{"formula": "RuCo2Ni2RhAl6", "sg": "Pmm2", "xc": "BLYP", "remark": "doubtful: it includes the strain energy of another functional's geometry", "mixing enthalpy with respect to Pmm2 RuCo2Ni3Al6 and Pmm2 RuCo2Rh3Al6 [meV atom⁻¹]": 1.981}